Simulation summary

r²SCAN+rVV10 run on Bi3AlS6 (Cmc21) finished: elastic stiffness constant C44 = 18.4 GPa, elastic stiffness constant C55 = 18.2 GPa, elastic stiffness constant C66 = 14.8 GPa
HSE06 run on O0.6La0.2Al0.2 glass, V(O), mean over sites (remark: this method missed its lab check; a learned potential made the glass; only 2 of 6 sites gave a value) finished: ε_vert(0→-1) − E_VBM = 5.77 eV, vertical CTL (0 → -1) depth from the CBM = -0.47 eV
r²SCAN+rVV10 with HSE06 band edges run on P-6m2 NbN(10-10) on Pnma Li3PO4(101) (remark: this method failed a lab check: a barrier's change between two metals on one substrate) finished: electron injection barrier = 4.81 eV, hole injection barrier = 3.15 eV
PBEsol run on TaW3B4 (Amm2, #38) finished: DOS within ~0.2 eV of E_F = 0.325 states/eV per atom
r²SCAN+U+rVV10 run on Cu2O (Ima2) finished: formation enthalpy = -0.5 eV/atom [measured: Cu2O (cubic, Pn-3m): formation enthalpy = -0.5825 eV/atom]
r²SCAN+rVV10 run on P2/c InTaO4(010) on Fd-3m C(100) finished: separation work = 2.63 J m-2, shortest film–substrate distance = 1.42 Å, potential step due to the interface dipole = -1.48 eV
HSE06 run on O0.7143Nb0.2857 glass, F(i) (remark: this method missed its lab check; a learned potential made the glass) finished: standard deviation of the vertical 0 → -1 trap level above the valence band edge, taken over sites = 0.19 eV
MGGAC run on fergusonite YNbO4 (C2/c) (remark: doubtful) finished: average electron effective mass = 1.62 m₀
r²SCAN+rVV10 run on NbK3Te2S2 (Fmm2, #42) finished: effective hole mass parallel to b = 0.51 m₀, effective hole mass along the crystallographic c axis = 0.77 m₀, hole effective mass along the a axis = 6.5 m₀
r²SCAN+rVV10 run on C24H40O6 (P-1, #2) finished: volume = 8 Å^3/atom
r²SCAN+rVV10 run on 1T-ZrTe2 finished: imaginary part of the interband dielectric function at 3 eV = 5.8, imaginary part of the interband dielectric function at 5 eV = 9.3
r²SCAN+rVV10 run on PaLaSr2P4 (P2/m, #10) finished: electron effective mass at 3° from [101] = 0.30 m₀, electron mass parallel to the b-axis = 0.35 m₀, electron effective mass at 3° from [10−1] = 1.6 m₀